{"compound": "AlPtSn", "space_group": "F4̄3m, cubic", "method": "LDA", "unit-cell volume (Z = 4) [Å³]": 229.5, "volume per atom [Å³]": 19.13}
{"compound": "Ti2PdPtZn2In2", "space_group": "P-4m2", "method": "LDA", "cell volume [Å³]": 124.8, "number of formula units Z": 1}
{"compound": "phenakite (Be₂O₄Si)", "method": "r²SCAN", "unit-cell volume (hexagonal axes, 126 atoms) [Å³]": 1109}
{"compound": "Ag₅AuFr₂S₄", "space_group": "C2/m, monoclinic", "method": "BEEF-vdW", "volume of the unit cell [Å³]": 839.1, "number of atoms in the cell": 24, "volume per atom [Å³]": 34.96}
{"compound": "SnTaTi₂", "space_group": "Cmcm, orthorhombic", "method": "HSE03", "conventional cell volume [Å³]": 284.8, "number of atoms in the cell": 16}
{"compound": "Pt₆RhZn", "space_group": "P4/mmm, tetragonal", "method": "r²SCAN", "conventional cell volume [Å³]": 119.3, "number of formula units Z": 1}
{"compound": "C₆F₂₆FeIrO₆Sb₄", "space_group": "P1, triclinic", "method": "r²SCAN+rVV10", "unit cell volume (44 atoms) [Å³]": 660.4}
{"compound": "CTiV", "space_group": "Pmn2₁, orthorhombic", "method": "BEEF-vdW", "cell volume (6 atoms) [Å³]": 72.76}
{"compound": "Na₃NiO₄", "space_group": "Pmn2₁, orthorhombic", "method": "r²SCAN", "unit-cell volume [Å³]": 198.4, "number of atoms in the cell": 16}
{"compound": "NbMo3", "space_group": "R-3m", "method": "LDA", "unit-cell volume (hexagonal axes) [Å³]": 187.2, "number of atoms in the cell": 12}
{"compound": "Ge₄TiW", "space_group": "F222, orthorhombic", "method": "PBEsol", "conventional cell volume (Z = 4) [Å³]": 365.3}
{"compound": "AuCsPt₂", "space_group": "C2/m, monoclinic", "method": "r²SCAN", "volume of the conventional unit cell (Z = 6) [Å³]": 696.0}
{"compound": "HfSTe", "space_group": "P3m1, trigonal", "method": "HSE06+D3(BJ)", "unit-cell volume [Å³]": 149.8, "number of formula units Z": 2}
{"compound": "Ba₄I₄SSe₃", "space_group": "C2, monoclinic", "method": "PBEsol", "unit-cell volume (24 atoms) [Å³]": 885.5, "volume per atom [Å³]": 36.90}
{"compound": "O₄RbSrTa", "space_group": "P4/nmm, tetragonal", "method": "HSE06", "volume of the conventional unit cell [Å³]": 218.0, "number of atoms in the cell": 14, "volume per atom [Å³]": 15.57}
{"compound": "LiCdI3", "space_group": "P-3m1", "method": "r²SCAN+rVV10", "unit cell volume [Å³]": 347.3, "number of atoms in the cell": 10}
{"compound": "spinel MgO₄Rh₂", "method": "r²SCAN", "cell volume V [Å³]": 623.8, "number of formula units Z": 8}
{"compound": "C₃H₅F₅NNb", "space_group": "Pna2₁, orthorhombic", "method": "HSE06+D3(BJ)", "cell volume V (Z = 4) [Å³]": 792.1}
{"compound": "AlNi₇Sb₂", "space_group": "C2/m, monoclinic", "method": "r²SCAN", "unit cell volume [Å³]": 250.2, "number of formula units Z": 2}
{"compound": "InCrNbO7", "space_group": "P-3", "method": "r²SCANh", "unit-cell volume (20 atoms) [Å³]": 277.6}
{"compound": "Br₈Ca₃Mg", "space_group": "R3̄m, rhombohedral", "method": "r²SCAN+rVV10", "conventional cell volume (hexagonal axes) [Å³]": 1111, "number of formula units Z": 3}
{"compound": "NbRuV", "space_group": "I4mm, tetragonal", "method": "PET-MAD-S 1.6 (machine-learned potential)", "cell volume (6 atoms) [Å³]": 89.69}
{"compound": "Ba₂InMgSi₂", "space_group": "Pmm2, orthorhombic", "method": "PBEsol", "unit cell volume (Z = 1) [Å³]": 177.5}
{"compound": "Al₃Ba₂Cu₆Sr", "space_group": "C2/m, monoclinic", "method": "r²SCAN+D3(BJ)-ATM", "cell volume V (24 atoms) [Å³]": 527.8}
{"compound": "HLi₄N", "space_group": "I4₁/a, tetragonal", "method": "LDA", "unit cell volume [Å³]": 215.3, "number of atoms in the cell": 24}
{"compound": "Sc8P3Se4S", "space_group": "R-3m", "method": "r²SCAN", "unit cell volume (hexagonal axes) [Å³]": 935.0, "number of formula units Z": 3}
{"compound": "GeIn₂O", "space_group": "I4̄2d, tetragonal", "method": "SOGGA", "volume of the conventional unit cell (Z = 4) [Å³]": 341.3}
{"compound": "TiPdNiAu", "space_group": "I-4m2", "method": "EAM (force field)", "conventional cell volume [Å³]": 123.2, "number of atoms in the cell": 8}
{"compound": "Ce2N2Te", "space_group": "P-3m1", "method": "HSE06", "unit-cell volume (Z = 1) [Å³]": 99.19, "volume per atom [Å³]": 19.84}
{"compound": "AgCu₃", "space_group": "I4/mmm, tetragonal", "method": "r²SCAN", "unit cell volume [Å³]": 103.5, "number of atoms in the cell": 8, "volume per atom [Å³]": 12.94}
{"compound": "HfNbRh6", "space_group": "P4/mmm", "method": "BEEF-vdW", "cell volume V (Z = 1) [Å³]": 121.4, "volume per atom [Å³]": 15.18}
{"compound": "AgPt₂Sc", "space_group": "P4/mmm, tetragonal", "method": "PET-OMAD-S (machine-learned potential)", "conventional cell volume [Å³]": 65.56, "number of formula units Z": 1, "volume per atom [Å³]": 16.39}